r2SCAN with HSE06 band edges predicts that the point defect O_Bi in Mg3BiN [Pm-3m] (optimal growth conditions for forming the defect) has a formation energy with Fermi level at valence band top (charge 0) of 2.80 eV and a formation energy with Fermi level at valence band top (charge -1) of 4.14 eV.
r2SCAN with HSE06 band edges predicts that the point defect Ge_As in MgAs4 [P41212] (8b site (0.07, 0.68, 0.8), under growth conditions most favorable to the defect) has a formation energy with Fermi level at valence band top (charge 0) of 1.09 eV and a formation energy with Fermi level at valence band top (charge -1) of 1.16 eV.
r2SCAN with HSE06 band edges predicts that Mg on Ga's site in CuGa2AsS2 [I-4m2] (in the growth that favours it most) has a formation energy with Fermi level at valence band top (charge 0) of 1.30 eV and a formation energy with Fermi level at valence band top (charge -1) of 1.38 eV.
r2SCAN with HSE06 band edges gives the point defect Zr_Pd in Bi2PdZrO6 [C2] (optimal growth conditions for forming the defect) (remark: further charges may be stable) a formation energy with Fermi level at valence band top (charge +2) of -0.83 eV and a formation energy with Fermi level at valence band top (charge +1) of 0.93 eV.
r2SCAN+rVV10 with HSE06 band edges gives the point defect V_Ga in ordered CuGaTe1.5S0.5 [C2] (optimal growth conditions for forming the defect) (remark: further charges may be stable) a formation energy with Fermi level at valence band top (charge 0) of 2.19 eV, a formation energy with Fermi level at valence band top (charge -1) of 2.22 eV, a formation energy with Fermi level at valence band top (charge -2) of 2.58 eV and a formation energy with Fermi level at valence band top (charge -3) of 3.25 eV.
r2SCAN with HSE06 band edges predicts that interstitial H in Ag2ZnSnS4 [I-42m] (in the growth that favours it most) has a formation energy with Fermi level at valence band top (charge +1) of 0.40 eV and a formation energy with Fermi level at valence band top (charge -1) of 2.59 eV.
r2SCAN with HSE06 band edges predicts that the point defect Ag_Ca in CaAgScS3 [P21/m] (optimal growth conditions for forming the defect) has a formation energy with Fermi level at valence band top (charge 0) of 0.71 eV and a formation energy with Fermi level at valence band top (charge -1) of 0.73 eV.
r2SCAN with HSE06 band edges predicts that Si on Ti's site in TiO2(B) [C2/m] (site 4i at 0.19 0 0.78, in the growth that favours it most) has a formation energy with Fermi level at valence band top (charge +3) of -1.92 eV.
r2SCAN with HSE06 band edges gives the point defect La_Ba in BaSi2O2N2 [Pbcn] (optimal growth conditions for forming the defect) (remark: further charges may be stable) a formation energy with Fermi level at valence band top (charge +1) of -2.74 eV.
r2SCAN with HSE06 band edges gives the point defect Nd_Li in Li2HfO3 [C2/c] (Wyckoff site 4e at 0, 0.24, 0.25, growth conditions giving the lowest defect formation energy) a formation energy with Fermi level at valence band top (charge -4) of 26.98 eV.
r2SCAN with HSE06 band edges gives the point defect V_Ga in Ga2AlN3 [Imm2] (optimal growth conditions for forming the defect) a formation energy with Fermi level at valence band top (charge -3) of 13.87 eV.
r2SCAN with HSE06 band edges gives the point defect N_S in BaAuSF [Cmme] (optimal growth conditions for forming the defect) a formation energy with Fermi level at valence band top (charge +1) of 4.17 eV, a formation energy with Fermi level at valence band top (charge 0) of 3.68 eV and a formation energy with Fermi level at valence band top (charge -1) of 4.96 eV.
r2SCAN with HSE06 band edges predicts that the point defect K_Ba in BaZn3Sn4O12 [Im-3] (optimal growth conditions for forming the defect) has a formation energy with Fermi level at valence band top (charge +1) of 1.09 eV, a formation energy with Fermi level at valence band top (charge 0) of 1.12 eV and a formation energy with Fermi level at valence band top (charge -1) of 1.90 eV.
r2SCAN with HSE06 band edges predicts that the point defect V_In in brownmillerite-type Sr2In2O5 (4b site (0.25, 0.56, 0.03), under growth conditions most favorable to the defect) has a formation energy with Fermi level at valence band top (charge +3) of 3.41 eV, a formation energy with Fermi level at valence band top (charge +2) of 3.03 eV, a formation energy with Fermi level at valence band top (charge +1) of 2.79 eV, a formation energy with Fermi level at valence band top (charge 0) of 2.86 eV, a formation energy with Fermi level at valence band top (charge -2) of 4.96 eV and a formation energy with Fermi level at valence band top (charge -3) of 6.41 eV.
r2SCAN with HSE06 band edges gives the point defect F_O in Ca2LaNbO6 [Pc] (2a (0.97, 0.47, 0.81), allowed μ_i giving the lowest defect ΔH_f) (remark: further charges may be stable) a formation energy with Fermi level at valence band top (charge +1) of -3.26 eV and a formation energy with Fermi level at valence band top (charge 0) of 0.96 eV.
r2SCAN with HSE06 band edges predicts that S on O's site in CaNb2O4 [Pbcm] (site 4d at 0.49 0.64 0.25, in the growth that favours it most) (remark: further charges may be stable) has a formation energy with Fermi level at valence band top (charge -2) of 5.38 eV.
r2SCAN with HSE06 band edges predicts that the point defect Cu_Mg in B1 MgO (optimal growth conditions for forming the defect) has a formation energy with Fermi level at valence band top (charge +3) of -0.95 eV, a formation energy with Fermi level at valence band top (charge +2) of -1.31 eV, a formation energy with Fermi level at valence band top (charge +1) of -1.26 eV, a formation energy with Fermi level at valence band top (charge 0) of 0.66 eV and a formation energy with Fermi level at valence band top (charge -1) of 4.53 eV.
r2SCAN with HSE06 band edges gives the point defect Br_Te in Nb3Sb2Te5 [I-43m] (defect on 12d at 0.25, 0.5, 0, under the growth conditions where it forms most easily) a formation energy with Fermi level at valence band top (charge +1) of 0.47 eV and a formation energy with Fermi level at valence band top (charge 0) of 1.65 eV.
r2SCAN with HSE06 band edges gives N on O's site in Li4TaNb3O12 [R3] (site 9b at 0.01 0.38 0.97, in the growth that favours it most) a formation energy with Fermi level at valence band top (charge +3) of -3.53 eV, a formation energy with Fermi level at valence band top (charge +2) of -1.66 eV, a formation energy with Fermi level at valence band top (charge 0) of 2.85 eV and a formation energy with Fermi level at valence band top (charge -1) of 4.81 eV.
r2SCAN+rVV10 with HSE06 band edges predicts that I on Te's site in α-GeTe [R3m] (in the growth that favours it most) (remark: further charges may be stable) has a formation energy with Fermi level at valence band top (charge +1) of 1.14 eV and a formation energy with Fermi level at valence band top (charge 0) of 1.86 eV.
r2SCAN+rVV10 with HSE06 band edges predicts that the point defect O_Te in NiAs-type MgTe [P63/mmc] (optimal growth conditions for forming the defect) has a formation energy with Fermi level at valence band top (charge +1) of 2.03 eV, a formation energy with Fermi level at valence band top (charge 0) of 2.17 eV, a formation energy with Fermi level at valence band top (charge -1) of 4.16 eV and a formation energy with Fermi level at valence band top (charge -2) of 6.17 eV.
r2SCAN with HSE06 band edges predicts that the point defect Cl_O in BaZrO3 [R-3c] (optimal growth conditions for forming the defect) (remark: further charges may be stable) has a formation energy with Fermi level at valence band top (charge 0) of 3.40 eV.
r2SCAN with HSE06 band edges gives the point defect V_P in ZnSiAsP [I212121] (optimal growth conditions for forming the defect) a formation energy with Fermi level at valence band top (charge +1) of 1.75 eV, a formation energy with Fermi level at valence band top (charge 0) of 2.46 eV and a formation energy with Fermi level at valence band top (charge -1) of 3.52 eV.
r2SCAN with HSE06 band edges gives the point defect F_Se in ZnGa2Se4 [P-42m] (optimal growth conditions for forming the defect) a formation energy with Fermi level at valence band top (charge +1) of 0.12 eV and a formation energy with Fermi level at valence band top (charge -1) of 3.42 eV.